Computed values

Compound & Symmetry & Case & Theory & Remark & Result \\
\hline
FePdTeO6 & No. 5 & - & r2SCAN+U & - & principal EFG component V_zz at the Fe site 19.6 ×10²¹ V/m²; Fe-site field-gradient asymmetry parameter 0.03; principal EFG component V_zz at the Te site 5.39 ×10²¹ V/m²; Te-site field-gradient asymmetry parameter 0.09 \\
TiNbSi4 & No. 12 & - & PBEsol+DMFT & - & largest long-lived d-shell local moment in the paramagnetic state 0.076 μB; largest unscreened (instantaneous) d-shell local moment 1.704 μB; quasiparticle mass enhancement 1.077 \\
YNi(SO4)(OH)3 & No. 62 & - & HSE06 hybrid DFT & - & maximum absolute local magnetic moment on Ni (atomic-sphere integration) 1.72 μB \\
Nb4AuSiC2 & No. 187 & - & DFT-LDA & doubtful: it includes the strain energy of another functional's geometry & enthalpy of formation -0.53 eV/atom \\
YNi2In5 & No. 71 & - & r2SCAN meta-GGA & - & unscreened free-carrier plasma energy ħω_p 4.59 eV; minimum unscreened ħω_p over polarizations 4.15 eV; ħω of the lowest plasmon 12.35 eV; plasmonic quality factor −ε_1/ε_2 at 633 nm 0.08; solar energy absorption of an opaque layer 39 %; visible light transmittance of a 10 nm film 19 % \\
Sn(NH2)2F2 & No. 12 & free carriers (electrons) & HSE06 with spin–orbit coupling & - & S (900 K, doping 1e+18 cm⁻³) -528 μV K⁻¹; S (900 K, doping 1e+19 cm⁻³) -332 μV K⁻¹; S (900 K, doping 1e+20 cm⁻³) -151 μV K⁻¹ \\
Li2ZnSnSe4 & No. 7 & antimony replacing tin & r2SCAN with HSE06 band edges & - & photoluminescence linewidth at room temperature for recombination of a valence-band hole with the defect in charge state 0 0.36 eV \\
Ba2ScNpSe6 & No. 14 & - & r2SCAN+rVV10 & - & mean atomic volume 29.1 Å³ per atom \\
RbCaAs & No. 129 & - & HSE06 hybrid DFT & - & enthalpy of formation -0.95 eV/atom \\
Cs3TeO4Cl & No. 215 & - & r2SCAN+rVV10 & - & hull distance 78 meV per atom; cohesive energy 3.62 eV/atom; density 3.93 g/cm^3; SOC-corrected formation energy -1.667 eV/atom \\
ordered In1.5Al0.5NSb & No. 25 & - & AM05 & doubtful: it includes the strain energy of another functional's geometry & enthalpy of formation 0.12 eV/atom \\
La2SnS5 & No. 55 & erbium replacing lanthanum, at the chemical potential limit most favorable to the defect & r2SCAN with HSE06 band edges & - & E_form (E_F at midgap) 0.44 eV \\
MgTh2O2Te3 & No. 139 & - & HSE06 hybrid DFT & - & calculated VBM–CBM gap 0.54 eV \\
Rh2Pt6Zn & No. 12 & - & r2SCAN meta-GGA & - & rhodium 4d density of states at the Fermi energy per eV per rhodium atom 1.73; platinum 5d density of states at the Fermi energy per eV per platinum atom 0.96; zinc 3d density of states at the Fermi energy per eV per zinc atom 0.018 \\
Cu6AgAu5 & No. 65 & - & r2SCAN meta-GGA & - & electronic density of states N(E_F) with SO coupling 0.30 per eV per atom \\
Ce4CmO9 & Imm2 & - & r2SCAN+U & - & mean atomic volume 14.8 Å³ per atom \\
ZrZn & Pm-3m & - & r2SCAN meta-GGA & - & unscreened free-carrier plasma energy ħω_p 2.04 eV; ħω of the lowest plasmon 15.21 eV; solar energy absorption of an opaque layer 45 %; visible light transmittance of a 10 nm film 17 %; absorptive part ε_2 of the interband dielectric function averaged from 800 to 2500 nm 32 \\
TaS5 & No. 11 & - & r2SCAN with spin–orbit coupling & The undoped crystal's own electrons and holes change the coefficient by 10 μV/K or more up to 10²¹ per cm³ at 300 K, up to 10²¹ at 600 K and up to 10²¹ at 900 K, and the second set's often at heavier doping and lower temperature too. Those values, of which some even have their sign reversed, hang on the overlap, and on giving electrons and holes the same relaxation time. r2SCAN can close a real gap. HSE06 gives these bands no gap & intrinsic thermopower along the most conductive direction at room temperature -8 μV K⁻¹; intrinsic thermopower along the most conductive direction at 600 K -14 μV K⁻¹; intrinsic thermopower along the most conductive direction at 900 K -18 μV K⁻¹ \\
SrCo2PAs & No. 107 & - & MACE-MPA-0 (machine-learned potential) & - & stiffness matrix element C44 31.55 GPa; Poisson's ratio from the Hill-averaged bulk and shear moduli 0.313; longitudinal wave velocity of the polycrystalline aggregate 4.772 km/s; transverse sound velocity v_t of the polycrystalline aggregate 2.491 km/s; elastic Debye temperature θ_D 319.6 K \\
cubic NaBr(100)/cubic CaTe(100) & - & - & r2SCAN+rVV10 with HSE06 band edges & - & valence-band offset (NaBr minus CaTe) -2.87 eV; conduction-band offset (NaBr minus CaTe) 0.441 eV \\
Ca2AgPuO6 & No. 12 & - & r2SCAN+U & - & hull distance 101 meV per atom; density 6.05 g/cm^3 \\
YCo(CN)6 & P63/mmc & (10-10) surface, ending in 2 N over Y, from the bulk band edges & r2SCAN meta-GGA & - & surface ionization potential (IP) 7.81 eV \\
C26H10N4S4 & No. 2 & - & HSE06+D3(BJ) & doubtful: it includes the strain energy of another functional's geometry & enthalpy of formation 0.18 eV/atom \\
Bi5Al2O12 & C2/m & - & r2SCAN meta-GGA & - & shear modulus μ 50 GPa; E-modulus 132 GPa \\
La3Pd3Ge & No. 44 & - & r2SCAN meta-GGA & - & SC transition temperature (mu star = 0.10) 0.85 K; SC transition temperature (mu star = 0.16) 0.23 K \\
InPS4 & I-4 & - & r2SCAN meta-GGA & signs depend on the cell's orientation & electronic contribution to the Pockels coefficient r41 2.98 pm/V; electronic contribution to the Pockels coefficient r13 3.19 pm/V; electronic contribution to the Pockels coefficient r63 3.14 pm/V; electronic contribution to the Pockels coefficient r51 3.04 pm/V \\
SrZnCoF6 & P-31c & at 300 K & r2SCAN+U & - & median mean free path of heat-carrying phonons 16 nm; median speed of heat-carrying phonons 2.5 km/s; median relaxation time of heat-carrying phonons 5.7 ps \\
amorphous Sn80Si20 oxide & - & - & r2SCAN+rVV10 & a learned potential made the glass & density 5.682 g/cm^3; E-modulus 107.110 GPa; mean coordination of the cations 5.463; mean nearest-neighbour bond distance 2.001 Å; formation energy -1.945 eV/atom \\
Ca2Fe7O11 & No. 12 & (001) slab, O termination above Fe, from the bulk band edges & HSE06 hybrid DFT & - & surface ionization potential (IP) 5.26 eV \\
InGa3 & - & (100) film, about 8 Å thick ({110} on the underlying tetragonal axes), with Sn for the outermost Ga & HSE06 hybrid DFT & - & mean density of states in a window of roughly ±0.2 eV centred on E_F 0.403 states/eV per atom \\
CoMnSc2O6 & No. 14 & - & r2SCAN+U shifted to the HSE06 gap & - & 589 nm refractive index for polarization 18° off the c-axis 2.44; index of refraction at 589 nm along a principal axis tilted 15° from a 2.53; index of refraction for b-polarized light (589 nm) 2.58 \\
pyrite-type PdAs2(110) on an orthorhombic CoGe2(110) substrate & - & - & r2SCAN+rVV10 & - & shortest film–substrate distance 2.23 Å \\